Within HSE12s, TiPtAg (I4mm, #107) is found to have an elastic constant C13 of 111.7 GPa, an elastic constant C33 of 204.9 GPa, an elastic constant C44 of 82.27 GPa and a Poisson's ratio (Hill average) of 0.326. ordered Cd0.2Mg0.8O (I4/mmm, #139) was studied in HSE (remark: doubtful: it includes the strain energy of another functional's geometry), where its energy of formation equals -2.40 eV/atom. Within r²SCAN, Y2Fe3B6 (Cmmm, #65) is found to have a states at the Fermi level per eV per atom of its element (Y 4d) of 0.32, a states at the Fermi level per eV per atom of its element (Fe 3d) of 0.59 and a states at the Fermi level per eV per atom of its element (B 2p) of 0.12. Ta2RhAl3 (P63/mmc, #194) was studied in r²SCAN, where its plasma frequency equals 3.31 eV, its rms Fermi velocity equals 3.37 ×10⁵ m/s, its resistivity times mean free path equals 16.3 ×10⁻¹⁶ Ω m², its lowest plasma frequency equals 2.88 eV, its highest plasma frequency equals 4.02 eV and its resistivity times mean free path along best axis equals 11.7 ×10⁻¹⁶ Ω m². Within r²SCAN, LaSiBO5 (P31) is found to have a mean Bader basin volume (La) of 17.9 Å³, a mean Bader basin volume (Si) of 2.8 Å³, a mean Bader basin volume (B) of 1.1 Å³ and a mean Bader basin volume (O) of 14.1 Å³. Hf2Zr2Se7Te (Pm) (+1.5% uniaxial strain along [100]) was studied in MACE-MPA-0+D3(BJ) (machine-learned potential), where its energy relative to the unstrained cell equals 1.728 meV/atom and its uniaxial stress, positive in tension equals 1.465 GPa. Within r²SCAN, the (001) surface of Ag16Cu8PdO4(PO4)7 (P1) is found to have a surface energy of 0.43 J/m2. Within PBE0, the (Cl_O + N_O) complex in α-Al2O3 (R-3c, #167) (remark: the host may rearrange around Cl_O–N_O(-2); at or just beyond a band edge in HSE06) is found to have a transition level above valence band (0/-2) of 8.52 eV and a transition level below conduction band (0/-2) of 0.33 eV. Na2InCrO4 (P2/m, #10) was studied in r2SCAN+U, where its Neel temperature equals 17 K, its mean field temperature equals 43 K, its Curie Weiss temperature equals 23 K, its magnon bandwidth equals 14 meV, its fastest magnon speed equals 1.4 km/s and its slowest magnon speed equals 0.16 km/s. Within r2SCAN+rVV10 and PBEsol+U, AgMnInTe3 (Cm) is found to have a strongest infrared line of 178 cm-1, a strongest infrared line's intensity of 125 km/mol, a total infrared intensity of 663 km/mol and a highest polar longitudinal frequency of 210 cm-1. RbLa2TlSe4 (P-6m2, #187) (at the lattice parameters of RbY2TlSe4) was studied in r²SCAN (remark: without LO-TO splitting), where its top optical phonon equals 216 cm-1. Within r²SCAN, La3MgZn8 (R3m, #160) is found to have a resistivity times mean free path along worst axis of 35.4 ×10⁻¹⁶ Ω m². Within r²SCAN, TaPd8Zn2 (C2/m, #12) is found to have a states at the Fermi level per eV per atom of its element (Ta 5d) of 1.17, a states at the Fermi level per eV per atom of its element (Pd 4d) of 0.33 and a states at the Fermi level per eV per atom of its element (Zn 3d) of 0.011. NiCu3 (Cmmm, #65) was studied in r²SCAN, where its density equals 9.24 g/cm³. BaSrAs3 (Pnna) was studied in r2SCAN+rVV10, where its energy of formation equals -1.05 eV/atom. Ti8C4O3 (C2/m) was studied in r²SCAN, where its elastic constant (C11) equals 450 GPa, its elastic constant (C12) equals 114 GPa, its elastic constant (C13) equals 124 GPa, its elastic constant (C22) equals 408 GPa, its elastic constant (C23) equals 122 GPa and its elastic constant (C33) equals 434 GPa.